Simulation summary

- Ni2Mo3O8 (#186): vdW-DF-cx (remark: in its own antiferromagnetic order) magnetic moment per atom 0.00 μB/atom
- C17H19ClN2O (#2): r2SCAN+rVV10 n(C 2p) per atom summed over filled states 2.8, occupied C 2p band centre relative to the VBM -4.82 eV, n(H 1s) per atom summed over filled states 0.6, occupied H 1s band centre relative to the VBM -5.12 eV, n(O 2p) per atom summed over filled states 4.6, occupied O 2p band centre relative to the VBM -4.93 eV
- Ba3MnPuS6 (#167): r2SCAN+rVV10 average QTAIM charge of Ba 1.48 e, average QTAIM charge of Mn 1.28 e, average QTAIM charge of Pu 1.89 e, average QTAIM charge of S -1.27 e
- Cu5MnF12 (#12): r2SCAN+U mh* along a 1.3 m_e, hole effective mass along the b axis 2.6 m_e
- D03 Ta3W (110) (#225), 4.6 Å thick film: r2SCAN meta-GGA mean density of states in a window of roughly ±0.2 eV centred on EF 1.323 states/eV per atom
- LuMg(110) (Pm-3m) on MoO3(100) (Pnma): r2SCAN+rVV10 with HSE06 band edges (remark: this method failed a lab check: a barrier's change between two metals on one substrate) Schottky barrier height for electrons 0.13 eV, Schottky barrier height for holes 3.07 eV
- Er0.5Sc0.5O0.91N0.39/GaAs stack: r2SCAN with hybrid band edges (remark: a learned potential made the glass; this method failed its lab check; 4f levels left out) conduction-band offset (Er0.5Sc0.5O0.91N0.39 minus GaAs) 1.32 eV, valence-band offset (GaAs minus Er0.5Sc0.5O0.91N0.39) 1.184 eV
- LaY2Co2B2P3 (#139): GGA-PBEsol calculated VBM–CBM gap 0.00 eV
- Rb4(O2)3 (#1): r2SCAN meta-GGA avg. on-site spring constant k of Rb 37 N/m, avg. on-site spring constant k of O 147 N/m
- CaAg2As2 (#139): r2SCAN meta-GGA bare Drude plasma energy 3.82 eV, unscreened plasma energy (minimum over polarisation directions) 3.46 eV, energy of the lowest plasmon mode 13.95 eV, −ε1/ε2 at 633 nm 0.10, αs (opaque sample) 54 %, light transmittance τv of a 10 nm layer 39 %
- ZrMn6Ge6 (#191), dilute B_Ge: r2SCAN meta-GGA (remark: with a chemical potential of 0.0 eV for the replaced atom) ΔH_sol (elemental solute reference) 1.21 eV
- ordered PbSe0.25Te0.75 (#65): GGA-PBEsol min. optical phonon freq. at Γ (imag. as negative) 15.41 1/cm, isotropic average of the lattice thermal conductivity tensor at 300 K 1.334 W m-1 K-1, lattice thermal conductivity (κxx + κyy + κzz)/3 at 300 K with one isotope per element 1.337 W m-1 K-1 [observed: PbSe0.25Te0.75 (alloy, Fm-3m): thermal conductivity = 1.25 W/(m K) (300 K, lattice part)]
- alpha-Mg3Sb2, Sb_i, optimal growth conditions for forming the defect: r2SCAN+rVV10 with HSE06 band edges formation energy at the VBM for charge state 0 2.03 eV, formation energy at the VBM for charge state -1 2.04 eV
- C12H7BrN2O2S (#2): r2SCAN+rVV10 principal EFG component Vzz at the S site 16.1 ×10²¹ V/m², EFG asymmetry parameter η at the S site 0.49, unsigned quadrupole coupling constant (QCC) of S 27.0 MHz, highest S NQR frequency 14.1 MHz, principal EFG component Vzz at the Br site 80.3 ×10²¹ V/m², EFG asymmetry parameter η at the Br site 0.12
- Ba2Ir3O8 (110) (#12): r2SCAN+rVV10 surface energy per unit area 0.95 J/m2
- Ca2HfZrAs4 (#10): r2SCAN meta-GGA G-modulus 53.1 GPa, modulus of elasticity 130 GPa, Poisson's ratio (μ) 0.22, crystallographic density Dx 5.88 g/cm³, bulk modulus 77.6 GPa, universal elastic anisotropy (AU) 0.57
- Sr3Ca12Y (P4/mmm): r2SCAN meta-GGA shortest Ca–Ca bond length 3.79 Å, closest Ca–Y contact distance 3.79 Å, closest Sr–Ca contact distance 4.01 Å
- ZnInGaO4 (#160), K_i: DD-RSH-CAM (+/0) level relative to the valence band maximum 4.44 eV, (+/0) level's depth below the conduction band minimum 0.03 eV
- cubic CaAuBi, dilute limit of Cu doping: r2SCAN+rVV10 (remark: it replaces Au) solution energy at the solubility limit 0.27 eV, ΔV -7.9 Å³ per solute atom
- BaRhPtIn2 (#129): r2SCAN meta-GGA (remark: metallic, and in good metals electrons carry most of the heat) ratio of bulk modulus to shear modulus 3.97, longitudinal wave speed cL 3.46 km/s, vt 1.50 km/s, average speed of sound 1.70 km/s, Debye temperature 175 K, amorphous limit of the lattice thermal conductivity 0.43 W m-1 K-1
- InGa2AlAs4 (#111), Sn_In, 1 out of 4: DFT-LDA calculated maximum gap around the Fermi energy 0.214 eV, calculated occupied-unoccupied gap 0.000 eV
- Na3Sr3GaP4 (#186): r2SCAN+rVV10 phonon free energy Fph(50 K) 30 meV atom⁻¹, phonon free energy Fph(100 K) 26 meV atom⁻¹, phonon free energy Fph(200 K) 7 meV atom⁻¹, phonon free energy Fph(298 K) -23 meV atom⁻¹, phonon free energy Fph(600 K) -158 meV atom⁻¹, phonon free energy Fph(1000 K) -397 meV atom⁻¹
- HfP2 (#62): r2SCAN meta-GGA V/N 16.4 Å3/atom
- K2SrSnCl6 (#146): r2SCAN+rVV10 shifted to the HSE06 gap index of refraction at 589 nm for light polarized perpendicular to the c-axis 1.79, refractive index n in the crystallographic c direction at λ = 589 nm 1.77